Simulation summary

formula; symmetry; functional; remark; result
monoclinic Au7Ge2In2; C2/m; DFT (r2SCAN); -; "cell volume (Z = 2) 433.8 Å³; volume per atom 19.72 Å³"
tetragonal ErLiO2; -; DFT (PBE); -; cell volume (Z = 4) 205.3 Å³
monoclinic Cl5Pb2Rb; P21/c; LAK; -; "cell volume 939.2 Å³; number of atoms in the cell 32; volume per atom 29.35 Å³"
AlC2Ta3 MAX phase; -; DFT (r2SCAN); -; "cell volume 158.4 Å³; number of formula units Z 2"
cubic GaIrLi2; F-43m; SevenNet-l3i5 (machine-learned potential); -; "cell volume 216.4 Å³; number of atoms in the cell 16"
rhombohedral Al3As2Ga2P3; R3m; GFN1-xTB (tight binding); -; "cell volume (hexagonal axes) 661.9 Å³; number of formula units Z 3"
trigonal HgS2Zn; P3m1; TPSS; -; cell volume (20 atoms) 464.0 Å³
monoclinic Al2As3Ga2Sb; C2; PET-OMAD-S+D3(BJ) (machine-learned potential); -; "cell volume 375.6 Å³; number of formula units Z 2"
CsCl-type AlNi; -; DFT (LDA); -; "cell volume (2 atoms) 22.83 Å³; volume per atom 11.41 Å³"
tetragonal Au2KO4P; I-42m; DFT (r2SCAN); -; cell volume (16 atoms) 232.1 Å³
FeCoB; P4/mbm; DFT (PBE); -; "cell volume (12 atoms) 106.3 Å³; volume per atom 8.860 Å³"
monoclinic C2N3Ta2W3; Pm; DFT (LDA); -; cell volume (Z = 1) 102.1 Å³
K2ZrO3; P63/mcm; HSE06+D3; -; "cell volume 353.0 Å³; number of formula units Z 4; volume per atom 14.71 Å³"
triclinic Ba3Sn2SrTe6; P1; DFT (r2SCAN); doubtful: the cells may differ in a second way, such as a distortion that only some of them made, so their differences needn't come from the stated change; "cell volume 486.6 Å³; number of formula units Z 1; volume per atom 40.55 Å³"
monoclinic InN4Sc2Y; C2/m; DFT (LDA); -; "cell volume 193.4 Å³; number of atoms in the cell 16"
rhombohedral Ge3Pb4Sn3; R3m; N12; -; cell volume (hexagonal axes, 30 atoms) 1025 Å³
tetragonal AgBHg2Se4; I-4; AM05; -; "cell volume (16 atoms) 380.4 Å³; volume per atom 23.77 Å³"
SrLaMn2O6; I4/mmm; DFT (r2SCAN); -; "cell volume 456.4 Å³; number of formula units Z 4"
cubic AgAmBr6Cs2; Fm-3m; r2SCAN+rVV10; -; "cell volume 1429 Å³; number of formula units Z 4"
tetragonal CN2Nb4; I4/mmm; DFT (r2SCAN); -; cell volume (Z = 2) 170.1 Å³
hexagonal MoSSe; P-6m2; PBE+D3(BJ); -; "cell volume 221.2 Å³; number of atoms in the cell 12"
spinel CdDy2S4; -; r2SCAN+rVV10; -; "cell volume 1401 Å³; number of atoms in the cell 56"
Cu2CdSiS2Te2; C2; SevenNet-0 (machine-learned potential); -; cell volume (Z = 2) 379.9 Å³
orthorhombic CeTe3; Cmcm; rev-vdW-DF2; -; "cell volume (16 atoms) 493.2 Å³; volume per atom 30.83 Å³"
delafossite CuO2Sc; R-3m; DFT (LDA); -; "cell volume (hexagonal axes) 145.6 Å³; number of atoms in the cell 12; volume per atom 12.13 Å³"
NiCuAl2; P-6m2; PET-OMat-S (machine-learned potential); -; cell volume (4 atoms) 52.06 Å³
orthorhombic GeNi2Si; Pmn21; vdW-DF-C09; -; "cell volume 101.5 Å³; number of formula units Z 2"
monoclinic Mo4O15Y2; P21/c; HSE06+D3; D3 may have made this false; cell volume (42 atoms) 646.8 Å³
Sc8BiSb3S4; Fmm2; DFT (PBEsol); -; "cell volume 1356 Å³; number of formula units Z 4"
tetragonal Mo4N4Zr; I4/m; SOGGA11; -; "cell volume 196.3 Å³; number of formula units Z 2"
SrMgSSe; R3m; hybrid DFT (HSE06); -; "cell volume (hexagonal axes) 284.0 Å³; number of formula units Z 3"
In3Cu2Co2Sb3; P3m1; DFT (PBEsol); -; cell volume (Z = 1) 189.3 Å³